Calculated properties

| compound | symmetry | system | method | result |
|---|---|---|---|---|
| V2Cr2AlC3 MAX phase | - | double counting: fixed, kelvin: 600 | PBEsol+DMFT at 600 K with a fixed double counting, paramagnetic | paramagnet's gap by DMFT 0.0 eV; mass enhancement by DMFT 1.5; electronic heat capacity coefficient γ by DMFT, per formula unit 19.4 mJ/(mol K²); paramagnet's largest lasting local moment along one axis by DMFT 0.5 μB; largest instantaneous local moment along one axis by DMFT 2.01 μB |
| cubic Ti2CoNi | Fm-3m | double counting: fixed, kelvin: 600 | PBEsol+DMFT at 600 K with a fixed double counting, paramagnetic | paramagnet's gap by DMFT 0.0 eV; mass enhancement by DMFT 1.4; electronic heat capacity coefficient γ by DMFT, per formula unit 15.1 mJ/(mol K²); paramagnet's largest lasting local moment along one axis by DMFT 0.4 μB; largest instantaneous local moment along one axis by DMFT 1.64 μB |
| orthorhombic CaFe2AsN | Cmcm | double counting: fixed, kelvin: 600 | PBEsol+DMFT at 600 K with a fixed double counting, paramagnetic | paramagnet's gap by DMFT 0.0 eV; mass enhancement by DMFT 2.4; electronic heat capacity coefficient γ by DMFT, per formula unit 27.2 mJ/(mol K²); paramagnet's largest lasting local moment along one axis by DMFT 1.2 μB; largest instantaneous local moment along one axis by DMFT 2.14 μB |
| Zr2V3Al | P63/mmc | double counting: fixed, kelvin: 600 | PBEsol+DMFT at 600 K with a fixed double counting, paramagnetic | paramagnet's gap by DMFT 0.0 eV; mass enhancement by DMFT 1.3; electronic heat capacity coefficient γ by DMFT, per formula unit 33.9 mJ/(mol K²); paramagnet's largest lasting local moment along one axis by DMFT 0.5 μB; largest instantaneous local moment along one axis by DMFT 2.00 μB |
| Ni3MnO4 | Cmmm | double counting: following, kelvin: 600 | PBEsol+DMFT at 600 K, paramagnetic | paramagnet's gap by DMFT 3.7 eV; paramagnet's largest lasting local moment along one axis by DMFT 4.8 μB; largest instantaneous local moment along one axis by DMFT 4.82 μB |
| NaFe2AsN | Cmcm | double counting: fixed, kelvin: 600 | PBEsol+DMFT at 600 K with a fixed double counting, paramagnetic | paramagnet's gap by DMFT 0.0 eV; mass enhancement by DMFT 2.4; electronic heat capacity coefficient γ by DMFT, per formula unit 27.9 mJ/(mol K²); paramagnet's largest lasting local moment along one axis by DMFT 1.0 μB; largest instantaneous local moment along one axis by DMFT 2.09 μB |